## CaCu2O3 in Cmmm
r2SCAN results
dE_g/dP: 1.0 meV/GPa
calculated slope of Eg versus the natural logarithm of volume: -0.10 eV
calculated logarithmic volume derivative of the minimum direct bandgap: -0.26 eV
logarithmic derivative of the magnetic moment with respect to volume: 0.13
incompressibility K: 99.1 GPa

## Ba2LaGaS5 in P-1
r2SCAN+rVV10 results
dE_g/dP: -72.1 meV/GPa
calculated slope of Eg versus the natural logarithm of volume: 2.83 eV
calculated logarithmic volume derivative of the minimum direct bandgap: 3.11 eV
incompressibility K: 39.3 GPa

## SrRhTeO6 in P312
r2SCAN results
dE_g/dP: -6.2 meV/GPa
calculated slope of Eg versus the natural logarithm of volume: 0.59 eV
calculated logarithmic volume derivative of the minimum direct bandgap: 0.57 eV
logarithmic derivative of the magnetic moment with respect to volume: 0.08
incompressibility K: 95.0 GPa

## Sr2Hf3O8 in C2/m
r2SCAN results
dE_g/dP: 6.4 meV/GPa
calculated slope of Eg versus the natural logarithm of volume: -0.74 eV
incompressibility K: 115 GPa

## Rb2BaPt2(CN)8 in P4/mmm
r2SCAN results
dE_g/dP: -339 meV/GPa
calculated slope of Eg versus the natural logarithm of volume: 6.66 eV
calculated logarithmic volume derivative of the minimum direct bandgap: 6.68 eV
incompressibility K: 19.7 GPa

## RbSbS2 in P-1
r2SCAN+rVV10 results
dE_g/dP: -51.9 meV/GPa
calculated slope of Eg versus the natural logarithm of volume: 1.09 eV
calculated logarithmic volume derivative of the minimum direct bandgap: 0.16 eV
incompressibility K: 21.0 GPa

## Sr2TiO3F2 in P4/nmm
r2SCAN results
dE_g/dP: 28.1 meV/GPa
calculated slope of Eg versus the natural logarithm of volume: -2.74 eV
calculated logarithmic volume derivative of the minimum direct bandgap: -2.55 eV
incompressibility K: 97.7 GPa

## AgHgSI in P212121
r2SCAN+rVV10 results
dE_g/dP: 16.5 meV/GPa
calculated slope of Eg versus the natural logarithm of volume: -0.44 eV
calculated logarithmic volume derivative of the minimum direct bandgap: -0.44 eV
incompressibility K: 26.9 GPa

## BaZnO2 in R-3m
r2SCAN results
dE_g/dP: 19.9 meV/GPa
calculated slope of Eg versus the natural logarithm of volume: -1.00 eV
calculated logarithmic volume derivative of the minimum direct bandgap: -2.21 eV
incompressibility K: 50.2 GPa

## C14H12ClNO in Pc
r2SCAN+rVV10 results
dE_g/dP: -66.9 meV/GPa
calculated slope of Eg versus the natural logarithm of volume: 0.80 eV
calculated logarithmic volume derivative of the minimum direct bandgap: 0.53 eV
incompressibility K: 11.9 GPa

## La3ZnAlS7 in P63
r2SCAN results
dE_g/dP: -43.5 meV/GPa
calculated slope of Eg versus the natural logarithm of volume: 2.50 eV
calculated logarithmic volume derivative of the minimum direct bandgap: 2.35 eV
incompressibility K: 57.4 GPa

## Cs2TeI6 in Fm-3m
r2SCAN+rVV10 results
dE_g/dP: -155 meV/GPa
calculated slope of Eg versus the natural logarithm of volume: 2.17 eV
calculated logarithmic volume derivative of the minimum direct bandgap: 1.33 eV
incompressibility K: 14.0 GPa

## MnTiO4 in P2/c
r2SCAN+U results
dE_g/dP: 13.8 meV/GPa
calculated slope of Eg versus the natural logarithm of volume: -3.13 eV
calculated logarithmic volume derivative of the minimum direct bandgap: -3.09 eV
logarithmic derivative of the magnetic moment with respect to volume: 0.51
incompressibility K: 227 GPa

## Hf2Ni2InSb in I-42d
r2SCAN results
dE_g/dP: 5.1 meV/GPa
calculated slope of Eg versus the natural logarithm of volume: -0.69 eV
calculated logarithmic volume derivative of the minimum direct bandgap: -0.69 eV
incompressibility K: 136 GPa

## SrPdWO6 in P312
r2SCAN results
dE_g/dP: 8.6 meV/GPa
calculated slope of Eg versus the natural logarithm of volume: -0.81 eV
calculated logarithmic volume derivative of the minimum direct bandgap: -1.20 eV
incompressibility K: 93.7 GPa

## Na(H3PO4)(H2PO4) in P21/c
r2SCAN results
dE_g/dP: 114 meV/GPa
calculated slope of Eg versus the natural logarithm of volume: -3.33 eV
calculated logarithmic volume derivative of the minimum direct bandgap: -3.33 eV
incompressibility K: 29.2 GPa

## AgGeNbO5 in C2/c
r2SCAN results
dE_g/dP: -81.4 meV/GPa
calculated slope of Eg versus the natural logarithm of volume: 6.82 eV
calculated logarithmic volume derivative of the minimum direct bandgap: 6.44 eV
incompressibility K: 83.8 GPa

## K2AgI3 in Pnma
r2SCAN+rVV10 results
dE_g/dP: 86.6 meV/GPa
calculated slope of Eg versus the natural logarithm of volume: -1.39 eV
calculated logarithmic volume derivative of the minimum direct bandgap: -1.10 eV
incompressibility K: 16.1 GPa

## Cr5O12 in Pbcn
r2SCAN+U results
dE_g/dP: -31.2 meV/GPa
calculated slope of Eg versus the natural logarithm of volume: 2.10 eV
calculated logarithmic volume derivative of the minimum direct bandgap: 2.10 eV
logarithmic derivative of the magnetic moment with respect to volume: 0.10
incompressibility K: 67.4 GPa

## marinite Li2Co(SO4)2
r2SCAN+U results
dE_g/dP: 3.1 meV/GPa
calculated slope of Eg versus the natural logarithm of volume: -0.16 eV
calculated logarithmic volume derivative of the minimum direct bandgap: 0.03 eV
logarithmic derivative of the magnetic moment with respect to volume: 0.00
incompressibility K: 53.9 GPa

## Ba2SrSnS4 in Imma
r2SCAN+rVV10 results
dE_g/dP: -107 meV/GPa
calculated slope of Eg versus the natural logarithm of volume: 5.52 eV
calculated logarithmic volume derivative of the minimum direct bandgap: 1.66 eV
incompressibility K: 51.5 GPa

## CoTi4(PO4)6 in R-3
r2SCAN+U results
dE_g/dP: 35.7 meV/GPa
calculated slope of Eg versus the natural logarithm of volume: -4.06 eV
calculated logarithmic volume derivative of the minimum direct bandgap: -3.99 eV
logarithmic derivative of the magnetic moment with respect to volume: -0.04
incompressibility K: 114 GPa

## Ge7Si9 in Pm
r2SCAN results
dE_g/dP: -19.4 meV/GPa
calculated slope of Eg versus the natural logarithm of volume: 1.67 eV
calculated logarithmic volume derivative of the minimum direct bandgap: 1.52 eV
incompressibility K: 86.1 GPa

## BaCaTa2O7 in Immm
r2SCAN results
dE_g/dP: 11.9 meV/GPa
calculated slope of Eg versus the natural logarithm of volume: -1.59 eV
calculated logarithmic volume derivative of the minimum direct bandgap: -0.11 eV
incompressibility K: 133 GPa